Computed values

cubic magnesium hexafluorosilicate [Fm-3m] | r2SCAN shifted to the HSE06 gap | onset of direct absorption at 10 per μm: 11.24 eV | direct absorption at 589 nm: 0.00 per μm | efficiency of an ideal solar cell 0.5 μm thick by direct absorption: 0.0 %
triclinic Au2SCl2 [P-1] | r2SCAN+rVV10 shifted to the HSE06 gap | onset of direct absorption at 10 per μm: 1.32 eV | efficiency of an ideal solar cell 0.5 μm thick by direct absorption: 8.1 %
cubic calcium gallate [Fd-3m] | r2SCAN shifted to the HSE06 gap | onset of direct absorption at 10 per μm: 5.52 eV | direct absorption at 589 nm: 0.00 per μm | efficiency of an ideal solar cell 0.5 μm thick by direct absorption: 0.0 %
cubic In2Li3Na3F12 [Ia-3d] | r2SCAN shifted to the HSE06 gap | onset of direct absorption at 10 per μm: 8.28 eV | direct absorption at 589 nm: 0.00 per μm | efficiency of an ideal solar cell 0.5 μm thick by direct absorption: 0.0 %
CsLiMoO4 [F-43m] | r2SCAN shifted to the HSE06 gap | onset of direct absorption at 10 per μm: 6.12 eV | direct absorption at 589 nm: 0.00 per μm | efficiency of an ideal solar cell 0.5 μm thick by direct absorption: 0.0 %
elpasolite CrKCs2F6 | r2SCAN+U shifted to the HSE06 gap | onset of direct absorption at 10 per μm: 8.62 eV | direct absorption at 589 nm: 0.00 per μm | efficiency of an ideal solar cell 0.5 μm thick by direct absorption: 0.0 %
YLiRb2Br6 elpasolite | r2SCAN+rVV10 shifted to the HSE06 gap | onset of direct absorption at 10 per μm: 5.67 eV | direct absorption at 589 nm: 0.00 per μm | efficiency of an ideal solar cell 0.5 μm thick by direct absorption: 0.0 %